Simulation summary

According to r2SCAN, TaAl3 (I4/mmm) has an E_above_hull of 89 meV atom⁻¹, an E$_{coh}$ of 4.96 eV/atom, a N(E$_{F}$) of 0.35 per eV per atom, an unrenormalised electronic heat capacity coefficient of 3.28 mJ/(mol K²), a ρ$_{calc}$ of 6.94 g/cm³ and an energy of formation including the spin-orbit interaction of -0.276 eV/atom. Experiment gives TaAl3 (DO22, I4/mmm) a cohesive energy of 4.79 eV per atom (derived from heat of formation). Experiment gives TaAl3 (tetragonal, I4/mmm) a density of 6.74 g/cm³ (theoretical density).
According to r2SCAN, CaSc$_{2}$Cu$_{9}$ (R$\bar{3}$m) has an E_above_hull of 22 meV atom⁻¹, an E$_{coh}$ of 3.94 eV/atom, a N(E$_{F}$) of 0.64 per eV per atom, an unrenormalised electronic heat capacity coefficient of 18.2 mJ/(mol K²) and a ρ$_{calc}$ of 6.62 g/cm³.
According to r2SCAN, WMo (Fd-3m) has an E_above_hull of 7 meV atom⁻¹, an E$_{coh}$ of 6.80 eV/atom, a N(E$_{F}$) of 0.51 per eV per atom, an unrenormalised electronic heat capacity coefficient of 2.38 mJ/(mol K²), a ρ$_{calc}$ of 14.72 g/cm³ and an energy of formation including the spin-orbit interaction of 0.008 eV/atom.
According to r2SCAN, U3Fe4Ge4 (Immm) has an E_above_hull of 8 meV atom⁻¹, an E$_{coh}$ of 4.88 eV/atom, a N(E$_{F}$) of 0.88 per eV per atom, an unrenormalised electronic heat capacity coefficient of 22.8 mJ/(mol K²), a ρ$_{calc}$ of 10.49 g/cm³ and an energy of formation including the spin-orbit interaction of -0.299 eV/atom.
According to r2SCAN, Zr2Ni3 (Fdd2) has an E_above_hull of 54 meV atom⁻¹, an E$_{coh}$ of 5.46 eV/atom, a N(E$_{F}$) of 0.66 per eV per atom, an unrenormalised electronic heat capacity coefficient of 7.75 mJ/(mol K²) and a ρ$_{calc}$ of 7.92 g/cm³. As measured, Zr2Ni3 (amorphous) has a density of 7.81 g/cm³.
According to r2SCAN+rVV10, TmScIn$_{2}$Te$_{4}$ (P2/m) (remark: 4f levels left out) has an E_above_hull of 26 meV atom⁻¹, a N(E$_{F}$) of 0.07 per eV per atom, an unrenormalised electronic heat capacity coefficient of 1.36 mJ/(mol K²), a ρ$_{calc}$ of 6.34 g/cm³ and an energy of formation including the spin-orbit interaction of -1.031 eV/atom.
At the r2SCAN level, Pd$_{2}$Cu$_{3}$Zn$_{4}$ (C2/m) shows an E_above_hull of 26 meV atom⁻¹, an E$_{coh}$ of 3.16 eV/atom, a N(E$_{F}$) of 0.25 per eV per atom, an unrenormalised electronic heat capacity coefficient of 5.40 mJ/(mol K²) and a ρ$_{calc}$ of 9.37 g/cm³.
According to r2SCAN, Ba$_{3}$Au$_{4}$Si$_{4}$ (C2/m) has an E_above_hull of 55 meV atom⁻¹, an E$_{coh}$ of 4.08 eV/atom, a N(E$_{F}$) of 0.49 per eV per atom, an unrenormalised electronic heat capacity coefficient of 12.8 mJ/(mol K²), a ρ$_{calc}$ of 8.12 g/cm³ and an energy of formation including the spin-orbit interaction of -0.600 eV/atom.
At the r2SCAN level, Zr3Ir2Zn (Pmma) shows an E_above_hull of 66 meV atom⁻¹, an E$_{coh}$ of 6.19 eV/atom, a N(E$_{F}$) of 0.39 per eV per atom, an unrenormalised electronic heat capacity coefficient of 5.52 mJ/(mol K²), a ρ$_{calc}$ of 11.09 g/cm³ and an energy of formation including the spin-orbit interaction of -0.722 eV/atom.
At the r2SCAN level, Ca$_{3}$AgGa$_{3}$ (C2/m) shows an E_above_hull of 29 meV atom⁻¹, an E$_{coh}$ of 2.99 eV/atom, a N(E$_{F}$) of 0.70 per eV per atom, an unrenormalised electronic heat capacity coefficient of 11.55 mJ/(mol K²) and a ρ$_{calc}$ of 4.24 g/cm³.
At the r2SCAN level, Sr11In7 (Fm-3m) shows an E_above_hull of 11 meV atom⁻¹, an E$_{coh}$ of 2.49 eV/atom, a N(E$_{F}$) of 0.36 per eV per atom, an unrenormalised electronic heat capacity coefficient of 15.5 mJ/(mol K²) and a ρ$_{calc}$ of 4.15 g/cm³.
At the r2SCAN level, La3Zn4In7 (C2/m) shows an E_above_hull of 43 meV atom⁻¹, an E$_{coh}$ of 2.96 eV/atom, a N(E$_{F}$) of 0.40 per eV per atom, an unrenormalised electronic heat capacity coefficient of 13.2 mJ/(mol K²) and a ρ$_{calc}$ of 7.35 g/cm³.